Calculated properties

Li5Ru4Rh6Si5 in #139 by GGA-PBE => net moment 0.00 μB per atom